PBEsol run on PbS3Ti [No. 99] finished: unit cell volume = 114.5 Å³, number of formula units Z = 1
PBE run on ordered Cd0.5Zn0.5MnTe2 [No. 160] finished: cell volume (hexagonal axes) = 778.9 Å³, number of atoms in the cell = 24
LDA run on BaMg4Sn2Si [P4/mmm] finished: unit cell volume = 200.5 Å³, number of formula units Z = 1
PET-OMat-S (machine-learned potential) run on FeW3 [Fm-3m] finished: unit cell volume (16 atoms) = 236.9 Å³
r2SCAN run on Ba6CaSr [No. 38] finished: volume of the unit cell = 994.6 Å³, number of formula units Z = 2, volume per atom = 62.16 Å³
rev-vdW-DF2 run on NbReSe2Te2 [No. 10] finished: conventional cell volume = 137.1 Å³, number of atoms in the cell = 6, volume per atom = 22.85 Å³
PBEsol run on Li8Po3Te [No. 221] finished: unit cell volume = 286.5 Å³, number of formula units Z = 1, volume per atom = 23.87 Å³
SevenNet-l3i5+D3(BJ) (machine-learned potential) run on Ag2Cl5Na3 [No. 12] finished: unit cell volume = 430.6 Å³, number of atoms in the cell = 20, volume per atom = 21.53 Å³